DFT results

| compound | space group | case | theory | remark | result |
|---|---|---|---|---|---|
| cubic YCd3 | Fm-3m, cubic | - | r²SCAN | - | ħω_p 5.4 eV; root mean square electron velocity on the Fermi surface 0.91 ×10⁶ m/s; density of states at the Fermi level for both spins 0.30 per eV per atom; electron–phonon coupling constant λ 0.33; transport electron-phonon coupling constant 0.36; phonon energy ħω where cumulative λtr(ω) reaches λtr/2 7.8 meV |
| orthorhombic TaCo2B4 | Immm, orthorhombic | - | SevenNet-0 (machine-learned potential) | - | frequency of the lowest Γ-point optical mode (negative values denote imaginary frequencies) 93.67 cm-1 |
| hexagonal AgCuAl2O4 | P-6m2, hexagonal | O vacancy defect (Vac_O), 2g position, fractional coordinates 0, 0, 0.18, growth environment where the defect forms most readily | r²SCAN with HSE06 band edges | further charges may be stable | defect formation energy with EF halfway between the VBM and CBM 3.87 eV |
| cubic RhPTe | P2_13, cubic | - | r²SCAN | - | highest lattice vibrational frequency 380 cm-1; highest long-wavelength LO phonon frequency ωLO 376 cm-1; phonon band center 223 cm-1; Debye temperature from the first moment of the phonon density of states 427 K; maximum phonon gap width Δω_max 74 cm-1; vibrational energy at 0 K 41.4 meV/atom |
| PbFCl-type LaSeF | P4/nmm | - | r²SCAN | - | elastic Debye temperature θD 310.9 K |
| monoclinic Ag5In2F12 | C2/m, monoclinic | - | r²SCAN | - | effective mass of electrons 4.30 m₀ |
| rhombohedral HfS2 | R-3m, rhombohedral | S vacancy defect (Vac_S), under the most favorable growth conditions for the defect | r²SCAN+rVV10 with HSE06 band edges | further charges may be stable | E_form at the VBM (q = +2) -0.95 eV; E_form at the VBM (q = +1) 0.76 eV; E_form at the VBM (q = 0) 2.52 eV |
| cubic BaZrO3 (100) deposited on cubic Sc2O3 (100) | - | - | r²SCAN+rVV10 | - | work of separation W_sep 2.08 J m-2; shortest interatomic distance across the interface 1.97 angstrom; interface dipole potential 0.636 eV |